First-principles data

1. Hf6Bi2As in P-62m: r2SCAN+SOC cell volume V (Z = 1) 194.7 Å³
2. Tl3Tb2HoS6 in C2/m: r2SCAN+rVV10 volume of the conventional unit cell (24 atoms) 617.5 Å³